Compound & Symmetry & System & Theory & Substitution energy [eV] \\
\hline
AgCrTiS4 & P2/m & silver-site magnesium (Mg_{Ag}) (site 1 of 2), 1 out of 4 & PBEsol & -2.47 \\